We ran DFT (PBEsol) on Pt2NiIn4 (R-3m, rhombohedral) and found that its cell volume V (hexagonal axes, 21 atoms) is 419.7 Å³ and its volume per atom is 19.99 Å³. We ran HSEsol+SOC on BaPtZn2Si (I4mm, tetragonal) and found that its unit-cell volume is 201.3 Å³ and its number of formula units Z is 2. When CsSnI2Br (P4/mmm, tetragonal) is calculated with revPBE, the cell volume V is 245.9 Å³ and the number of formula units Z is 1. When La3Fe2Ta2O12 (P1) is calculated with DFT (PBE), the volume of the unit cell is 254.4 Å³, the number of atoms in the cell is 19 and the volume per atom is 13.39 Å³. We ran hybrid DFT (HSE06) on NaLiInSbS4 (P2/m, monoclinic) and found that its unit cell volume is 165.1 Å³ and its number of atoms in the cell is 8. When LaMn4Si2 (Cmmm, orthorhombic) is calculated with DFT (PBEsol), the unit-cell volume is 200.8 Å³, the number of atoms in the cell is 14 and the volume per atom is 14.34 Å³. When LaLuTi2O6 (P4/mmm, tetragonal) is calculated with DFT (PBE), the unit cell volume (Z = 1) is 119.2 Å³ and the volume per atom is 11.92 Å³. We ran BEEF-vdW on HfAgCu (I4mm, tetragonal) and found that its unit cell volume (Z = 2) is 104.0 Å³ and its volume per atom is 17.33 Å³. When VMnB2 (Amm2, orthorhombic) is calculated with DFT (PBEsol), the unit-cell volume is 67.44 Å³ and the number of formula units Z is 2. When FeNi2 (P-3m1) is calculated with EAM (force field), the cell volume V (3 atoms) is 33.32 Å³. We ran DFT (PBEsol) on lonsdaleite silicon and found that its cell volume V is 80.13 Å³ and its number of atoms in the cell is 4. When low cristobalite (silicon dioxide) is calculated with DFT (PBE), the unit cell volume (Z = 4) is 183.5 Å³ and the volume per atom is 15.29 Å³. We ran DFT (PBEsol) on In4GaAlAs6 (Cm, monoclinic) and found that its conventional cell volume is 632.1 Å³ and its number of formula units Z is 2. When HgZn5S5Se (P3m1, trigonal) is calculated with Stillinger-Weber (force field), the volume of the conventional unit cell is 254.2 Å³ and the number of atoms in the cell is 12. We ran r2SCAN+U on iron(III) oxide-hydroxide (P212121, orthorhombic) and found that its cell volume is 132.2 Å³ and its number of formula units Z is 4. We ran HSE06+D3 on scheelite-type sodium bismuth tungstate (I-4, tetragonal) and found that its unit cell volume (24 atoms) is 308.9 Å³ and its volume per atom is 12.87 Å³. We ran DFT (LDA) on CsRbGeBr2Cl2 (I4mm, tetragonal) and found that its conventional cell volume (14 atoms) is 462.3 Å³. When HfZrN2 (R-3m, rhombohedral) is calculated with DFT (PBEsol), the volume of the conventional unit cell (hexagonal axes) is 138.9 Å³ and the number of atoms in the cell is 12. When ZrAu2Zn (Fm-3m, cubic) is calculated with DFT (LDA), the cell volume (Z = 4) is 266.4 Å³. When Ag3Cu3Sn2 (Amm2, orthorhombic) is calculated with PET-OMat-S (machine-learned potential), the volume of the unit cell (16 atoms) is 274.6 Å³. When NbSbO5 (Cc, monoclinic) is calculated with DFT (r2SCAN), the unit-cell volume is 330.7 Å³ and the number of formula units Z is 4. When ZrCo5 (F-43m, cubic) is calculated with optB86b-vdW, the volume of the unit cell is 295.4 Å³ and the number of formula units Z is 4. When Li2SnGeSe4 (I-42m, tetragonal) is calculated with DFT (PBEsol), the cell volume is 362.4 Å³ and the number of formula units Z is 2. We ran rVV10 on delta-gallium(II) selenide (P63mc, hexagonal) and found that its conventional cell volume is 411.1 Å³ and its number of formula units Z is 8.